DFT results

formula  symmetry  theory  volume of the conventional unit cell [Å³]  number of formula units Z  volume per atom [Å³]
In$_{2}$Ga$_{2}$Se$_{3}$Te  P3m1  MACE-MPA-0+D3(BJ) (machine-learned potential)  222.8  1  27.84